compound & symmetry & system & theory & remark & result & lab value \\
\hline
La2CoHfO6 & P21/c & at 300 K & r2SCAN+U & - & phonon thermal conductivity 3.8 W m-1 K-1; isotopically pure lattice thermal conductivity 3.8 W m-1 K-1; phonon thermal conductivity for a grain size of 100 nm 2.6 W m-1 K-1; thermal diffusivity due to phonons 1.5 mm²/s; constant-volume heat capacity 2.59 MJ/(m³ K); heat-capacity-weighted phonon–phonon linewidth in per cent of frequency 2.9 & - \\
Ca8P2N3 & C2/m & - & DFT-r2SCAN & - & incompressibility 51 GPa & - \\
indium gallium zinc oxide & R3m, #160 & Si replacing Ga (SiGa), in the growth environment that most promotes this defect & r2SCAN with HSE06 band edges & further charges may be stable & defect formation enthalpy with the Fermi energy at midgap -0.48 eV & - \\
Ga$_{4}$AuSc$_{5}$ & P4/mmm, #123 & - & DFT-r2SCAN & - & DOS at the Fermi level 0.51 per eV per atom & - \\
Na2ScSbS4 & P2/m & - & DFT-r2SCAN & - & lowest zone-center optical phonon frequency (negative if imaginary) 60.27 cm⁻¹; mean electronic dielectric constant ε$_{∞}$ 7.122; isotropically averaged refractive index n(λ → ∞) 2.669 & - \\
CoPt(101) (P4/mmm)/Mg$_{3}$Sb$_{2}$(0001) (P$\bar{3}$m1) & - & - & r2SCAN+rVV10 with HSE06 band edges & this method failed a lab check: a barrier's change between two metals on one substrate & Φ$_{Bn}$ -0.39 eV; Φ$_{Bp}$ 0.91 eV & - \\
Sc$_{2}$Bi$_{2}$STe$_{5}$ & R3m, #160 & - & DFT-HSE06 & - & theoretical direct gap E$_{g}$,dir 1.173 eV; hole conductivity effective mass (directional harmonic mean) 0.522 mₑ & - \\
cubic potassium manganese fluoride & - & - & PBE0 & - & Mn spin moment 4.25 Bohr magnetons & ordered moment 5 μB (perovskite, for Mn) \\
Li6MgV3O3H6F23 & R3 & - & DFT-HSE06 & - & theoretical direct band gap 5.89 eV; ρ$_{calc}$ 1.11 g cm⁻³; ΔE vs. competing phases 42 meV atom⁻¹ & - \\
Ge$_{2}$ON$_{2}$(110) (Cmc2$_{1}$) grown on SiO$_{2}$(101) (P4$_{1}$2$_{1}$2) & - & - & r2SCAN+rVV10 & - & minimum atom–atom distance between film and substrate 1.74 Å & - \\
LaY$_{0.5}$In$_{0.5}$O$_{3}$/BaZrO$_{3}$ interface, (001) orientation, at the in-plane lattice constant of LaSc$_{0.75}$Lu$_{0.25}$O$_{3}$ & - & - & a dielectric-dependent hybrid + SOC & - & VBO (LaY0.5In0.5O3 − BaZrO3) 0.605 eV; theoretical band gap of LaY0.5In0.5O3 6.27 eV; theoretical band gap of BaZrO$_{3}$ 5.31 eV & - \\
Tl3TaS4 & I-43m & - & optB86b-vdW & - & ΔH$_{f}$ -0.71 eV/atom & - \\